Calculations on Ba$_{8}$InGaSb$_{6}$O$_{24}$ in I$\bar{4}$m2 with r2SCAN+rVV10 yield a mean longitudinal optical phonon energy ħω_LO of 55 meV and a zero-frequency permittivity ε(0) used in polaron modelling of 30.8.